CuNiAl₁₂ in #148, -1.5% [112̄0] uniaxial strain
functional: DFT-r2SCAN
c-axis length: 13.62 angstrom
density: 3.559 g/cm³
mean nearest-neighbour (NN) spacing: 2.694 angstrom
minimum first-shell coordination distance d_min of Cu: 2.712 angstrom
maximum first-shell bond length around copper: 2.790 angstrom

CAsF₅N₂OSe₂ in #14
functional: N12
remark: doubtful
hole effective mass (harmonic mean over directions): 7.851 m_e

Tl₅InS₄ in #12, nanosheet, number of layers: 1
functional: HLE17
surface ionization energy: 5.3 eV

YScSb₂ in #59
functional: r2SCAN+rVV10
maximum ρλ over the transport axes: 64.6 ×10⁻¹⁶ Ω m²

La2NiSnN in P21/m
functional: DFT-r2SCAN
EFG tensor eigenvalue V_zz for N: -0.52 ×10²¹ V/m²
N-site field-gradient asymmetry parameter: 0.32
N quadrupolar coupling constant C_Q (absolute value): 0.257 MHz
highest pure quadrupole resonance frequency of nitrogen: 0.213 MHz

C₅H₇ClN₂O₃S in #14
functional: r2SCAN+rVV10 shifted to the HSE06 gap
long-wavelength limit of the optical refractive index n_∞: 1.70
high-frequency relative permittivity: 2.90
refractive index at 589 nm: 1.73
birefringence Δn at long wavelengths: 0.218
refractive-index anisotropy at 589 nm: 0.243
Abbe number V_d: 31

SnPbGe₃Si₃ in #6
functional: GFN1-xTB (tight binding)
lowest optical phonon frequency at Γ (imaginary shown as negative): -26.67 cm^-1

ordered In₀.₂Ga₀.₈P₀.₂As₀.₈ in #44, (010) surface, 4.0 Å slab
functional: mTASK
surface ionization energy: 5.1 eV